Calculated properties

Crystal	Space group	Theory	Result
Co2Al2Si	P-3m1	DFT-r2SCAN	plasma energy 5.00 eV; root-mean-square Fermi velocity 4.52 ×10⁵ m/s; ρλ 9.86 ×10⁻¹⁶ Ω m²; ħω_p,min 4.12 eV; largest principal plasma frequency 5.38 eV; resistivity scaling figure of merit ρλ for the best axis 8.55 ×10⁻¹⁶ Ω m²
orthorhombic SrCa₅Mg₂	Immm	DFT-r2SCAN	plasma energy 3.06 eV; root-mean-square Fermi velocity 3.59 ×10⁵ m/s; ρλ 21.1 ×10⁻¹⁶ Ω m²; ħω_p,min 2.99 eV; largest principal plasma frequency 3.15 eV; resistivity scaling figure of merit ρλ for the best axis 20.0 ×10⁻¹⁶ Ω m²
Pd2Cu2Ag2Au	C2/m	DFT-r2SCAN	Cu quadrupolar coupling magnitude 1.50 MHz; highest Cu NQR frequency 0.766 MHz; V_zz at the Ag nucleus 2.88 ×10²¹ V/m²; asymmetry parameter η of the Ag EFG tensor 0.10
orthorhombic HfPb₂GeO₈	Pmmm	DFT-PBEsol	V/N 12.6 Å³ per atom